{"formula": "RbCoMn2O6", "sg": "P-31m", "xc": "r²SCAN+U", "shear modulus μ [GPa]": 36, "modulus of elasticity in tension [GPa]": 93}
{"formula": "Cd2SeS", "sg": "P3m1", "xc": "DFT (r2SCAN)", "shear modulus μ [GPa]": 16, "modulus of elasticity in tension [GPa]": 43}
{"formula": "RhYGe", "sg": "No. 62", "xc": "DFT (r2SCAN)", "shear modulus μ [GPa]": 61, "modulus of elasticity in tension [GPa]": 157}
{"formula": "SnO₄Se", "sg": "No. 46", "xc": "DFT (r2SCAN)", "shear modulus μ [GPa]": 32.3, "modulus of elasticity in tension [GPa]": 82.6, "negative ratio of transverse to axial strain": 0.28, "D_calc [g cm⁻³]": 4.99, "K [GPa]": 55.7, "universal elastic anisotropy index": 2.1}